crystal; symmetry; case; functional; result
La2MgPtO6; R-3, no. 148; at 300 kelvin; r2SCAN; "phonon thermal conductivity 1.8 W m-1 K-1; isotope-pure lattice thermal conductivity (LTC) 1.8 W m-1 K-1; phonon thermal conductivity for a grain size of 100 nm 1.7 W m-1 K-1; phonon thermal diffusivity 0.66 mm²/s; volumetric heat capacity at constant volume 2.66 MJ/(m³ K); heat-capacity-weighted mean anharmonic linewidth relative to frequency (%) 5.1"
Sc3BO6; Cmc21; at 600 K; r2SCAN; "phonon thermal conductivity 3.4 W m-1 K-1; isotope-pure lattice thermal conductivity (LTC) 3.4 W m-1 K-1; phonon thermal conductivity for a grain size of 100 nm 3.0 W m-1 K-1; phonon thermal diffusivity 0.93 mm²/s; volumetric heat capacity at constant volume 3.67 MJ/(m³ K); heat-capacity-weighted mean anharmonic linewidth relative to frequency (%) 3.8"
Sr4SnTe5; I4, no. 79; at 300 kelvin; r2SCAN+rVV10; "a-axis phonon thermal conductivity κ_ph 2.9 W m-1 K-1; b-axis lattice thermal conductivity 2.9 W m-1 K-1; lattice thermal conductivity along the c axis 3.4 W m-1 K-1"
LaAgSe2; P21/c, no. 14; at 300 kelvin; r2SCAN+rVV10; "a-axis phonon thermal conductivity κ_ph 0.69 W m-1 K-1; b-axis lattice thermal conductivity 1.0 W m-1 K-1; lattice thermal conductivity along the c axis 0.94 W m-1 K-1"
Na3Y2ScSe6; C2/m, no. 12; at 600 kelvin; r2SCAN+rVV10; "a-axis phonon thermal conductivity κ_ph 2.2 W m-1 K-1; b-axis lattice thermal conductivity 2.0 W m-1 K-1; lattice thermal conductivity along the c axis 1.1 W m-1 K-1"
BSeF; P3m1, no. 156; at 300 kelvin; r2SCAN+rVV10; "a-axis phonon thermal conductivity κ_ph 24 W m-1 K-1; b-axis lattice thermal conductivity 24 W m-1 K-1"
Ba3ZnO4; R-3c, no. 167; at 300 kelvin; r2SCAN; "a-axis phonon thermal conductivity κ_ph 1.9 W m-1 K-1; b-axis lattice thermal conductivity 1.9 W m-1 K-1; lattice thermal conductivity along the c axis 1.9 W m-1 K-1"
KAs4O6Br; P6/mmm, no. 191; at 300 kelvin; r2SCAN+rVV10; "phonon thermal conductivity 3.6 W m-1 K-1; isotope-pure lattice thermal conductivity (LTC) 3.6 W m-1 K-1; phonon thermal conductivity for a grain size of 100 nm 3.3 W m-1 K-1; phonon thermal diffusivity 1.9 mm²/s; volumetric heat capacity at constant volume 1.88 MJ/(m³ K); heat-capacity-weighted mean anharmonic linewidth relative to frequency (%) 4.4"